DFT results

1. Na6GeI8 [Fm-3m, cubic]: r2SCAN+rVV10 mean Bader effective charge QB of Na 0.87 e, mean Bader effective charge QB of Ge 0.78 e, mean Bader effective charge QB of I -0.75 e
2. HgAgSBr [Pmma, orthorhombic]: r2SCAN+rVV10 mean Bader effective charge QB of Ag 0.46 e, mean Bader effective charge QB of Hg 0.61 e, mean Bader effective charge QB of S -0.50 e, mean Bader effective charge QB of Br -0.57 e